Calculated properties

[r²SCAN] Tutton salt Rb2Mg(SeO4)2·6H2O: G = 9.4 GPa, modulus of elasticity = 25.1 GPa, Poisson ratio (ν) = 0.33, mass per unit volume = 2.71 g/cc, bulk modulus (K) = 25.2 GPa, universal elastic anisotropy (A_U) = 0.76
[r²SCAN] Cu3(PF6)F6 (space group Im-3m): G = 30.5 GPa, modulus of elasticity = 81.9 GPa, Poisson ratio (ν) = 0.34, mass per unit volume = 3.52 g/cc, bulk modulus (K) = 88.0 GPa, universal elastic anisotropy (A_U) = 2.3
[r2SCAN+U] β-VO(PO4) (space group Pnma): G = 38 GPa, modulus of elasticity = 91 GPa
[r²SCAN] LiKS (space group #129): G = 19 GPa, modulus of elasticity = 47 GPa
[r²SCAN] Al2FeU (space group #63): G = 56 GPa, modulus of elasticity = 143 GPa
[r²SCAN] MoSi2-type Au2Al (space group I4/mmm): G = 30.2 GPa, modulus of elasticity = 84.8 GPa, Poisson ratio (ν) = 0.41, mass per unit volume = 14.2 g/cc, bulk modulus (K) = 148 GPa, universal elastic anisotropy (A_U) = 1.5
[r2SCAN+rVV10] L10 silver antimony ditelluride: G = 22 GPa, modulus of elasticity = 59 GPa
[r²SCAN] Ir7Sc4Si6 (space group #229): G = 122 GPa, modulus of elasticity = 306 GPa, Poisson ratio (ν) = 0.25, mass per unit volume = 10.9 g/cc, bulk modulus (K) = 204 GPa, universal elastic anisotropy (A_U) = 0.01